Ca₂NbMoO₆ in C2/m, No. 12 by HSE06 → computed E_gap 1.9 eV
hexagonal dysprosium(III) hydride by HSE06 (remark: 4f levels left out) → computed E_gap 0.2 eV
BGSe in Pc, No. 7 by HSEsol → computed E_gap 2.6 eV; vs measured: band gap 2.64 eV
Cu₃Au₄In in I4/mmm, No. 139 by r²SCAN → computed E_gap 0.0 eV